We ran r2SCAN+rVV10 on the tetragonal CuHg₂GaTe₄(110) surface in I4̄2m and found that its surface energy is 0.4 J/m².
We ran r2SCAN with HSE06 band edges on the Si(100)–CoSi interface, with segregated Al (remark: this method failed its lab check) and found that its n-type SBH is 0.67 eV and its p-type SBH is 0.45 eV.
When Mg on Y's site in SrY2O4 in Pnma (site 4c at 0.08 0.25 0.39) is calculated with r2SCAN with HSE06 band edges, the unpaired-electron count n_unp at a net charge of +1 is 0.00, the unpaired-electron count n_unp at a net charge of 0 is 1 and the unpaired-electron count n_unp at a net charge of -1 is 0.00.
We ran r2SCAN+rVV10 on orthorhombic Ba₂SrThTe₇ in Imm2 and found that its modulus of rigidity is 16 GPa and its elastic modulus is 41 GPa.
When Zn3STe2 in P63mc is calculated with DFT-PBEsol, the lowest optical phonon frequency at Γ (imaginary shown as negative) is 26.91 cm^-1, the lattice thermal conductivity at 300 K, averaged over x, y and z is 6.761 W/(m K), the phonon thermal conductivity κ_ph in the plane normal to c at 300 K is 7.241 W/(m K), the lattice thermal conductivity parallel to c (300 K) is 5.802 W/(m K) and the mean κ_lat of the monoisotopic crystal at T = 300 K is 6.966 W/(m K).
We ran r2SCAN + SOC on monoclinic CaSe₂O₆ in P2₁/c and found that its valence-band spin splitting Δ_v is 0.00 meV, its VB spin-splitting coefficient α is 0.00 eV Å, its spin-orbit-induced spin splitting in the conduction band is 0.00 meV and its CB spin-splitting coefficient α is 0.00 eV Å.
When hexagonal Ti₂NbAlB₈ in P6/mmm is calculated with DFT-r2SCAN, the magnitude of C_Q(Nb) is 32.6 MHz, the Nb NQR frequency ν_NQR (highest line) is 5.44 MHz, the principal component of the electric field gradient at the aluminum site is 0.78 ×10²¹ V/m², the (V_xx − V_yy)/V_zz at the Al site is 0.00, the magnitude of C_Q(Al) is 2.75 MHz and the Al NQR frequency ν_NQR (highest line) is 0.825 MHz.
When tetragonal ZrCoGe₂ in P4/nmm is calculated with DFT-HSE06, the lowest optical phonon frequency at Γ (imaginary shown as negative) is 101.9 cm^-1.
We ran DFT-r2SCAN on the (010) surface of Sr2Ca2YbC3P2 in Pnma and found that its r²SCAN adsorption energy E_ads of molecularly adsorbed NH₃ is -1.13 eV.
When the triclinic samarium borate(100) surface (top layer 2 O, then Sm, from the bulk band edges) is calculated with DFT-r2SCAN (remark: 4f levels left out), the surface IP is 6.0 eV.
We ran DFT-r2SCAN on HfTiIr2Sb2 in Pm and found that its m_h* (5° from a) is 0.71 m₀, its hole effective mass along [010] is 0.72 m₀ and its effective mass of holes at 5° to the ab-plane normal is 0.73 m₀.
We ran DFT-r2SCAN on monoclinic RbLa(CO₃)₂ in C2/c and found that its mean atomic volume is 15 Å3/atom.